Simulation summary

1. hexagonal VNb3Se8 (P-6m2, hexagonal): DFT-LDA (remark: doubtful) unit cell volume (12 atoms) 238.2 Å³, volume per atom 19.85 Å³
2. trigonal Sr2RaSe3 (P-3m1, trigonal): DFT (PBEsol) (remark: doubtful: it relaxed to a cell whose proportions differ from the given one's by over 8%) unit cell volume 194.8 Å³, number of formula units Z 1
3. orthorhombic AgSrBaGe3 (Fmmm, orthorhombic): r2SCAN meta-GGA cell volume V (Z = 8) 1282 Å³, volume per atom 26.70 Å³
4. Sn2Ge3Si7 (Cm): DFT (PBE) cell volume V (24 atoms) 565.2 Å³, volume per atom 23.55 Å³
5. FeBi (Cmcm): DFT (PBE) (remark: not the ground state) unit cell volume 165.3 Å³, number of formula units Z 4
6. triclinic NaSeO4 (P-1, triclinic): DFT-LDA unit-cell volume (12 atoms) 160.7 Å³
7. cubic AlCoSb (F-43m, cubic): r2SCAN meta-GGA cell volume V 199.0 Å³, number of formula units Z 4
8. tetragonal HgSe (P4_2/mnm, tetragonal): r2SCANh unit cell volume 246.7 Å³, number of atoms in the cell 8
9. tetragonal ordered AlP0.25Sb0.25As0.5 (I-4, tetragonal): GFN1-xTB (tight binding) unit-cell volume 357.3 Å³, number of atoms in the cell 16
10. AlCl3 (R-3): r2SCAN+D3(BJ) volume of the unit cell (hexagonal axes, Z = 6) 525.4 Å³
11. orthorhombic Ni2BaSi2O7 (Cmcm, orthorhombic): PBE+U volume of the unit cell 666.2 Å³, number of formula units Z 4, volume per atom 13.88 Å³
12. ilmenite-type NbNaO3: HSE06 hybrid DFT conventional cell volume (hexagonal axes) 386.4 Å³, number of atoms in the cell 30
13. orthorhombic Au2BaP4 (Fddd, orthorhombic): MACE-MPA-0 (machine-learned potential) unit-cell volume 1320 Å³, number of formula units Z 8
14. rhombohedral CuPtBa6 (R-3, rhombohedral): r2SCAN meta-GGA unit cell volume (hexagonal axes, 24 atoms) 1237 Å³
15. orthorhombic Co2Fe (Cmcm, orthorhombic): DFT (PBEsol) volume of the conventional unit cell 128.0 Å³, number of atoms in the cell 12
16. paraelectric SbSI: SCAN unit cell volume 375.5 Å³, number of atoms in the cell 12